{"compound": "Cd1 Ge1 O6 Te1", "space_group": "P-31c", "method": "DFT-r2SCAN", "cell volume (Z = 2) [Å³]": 216.0}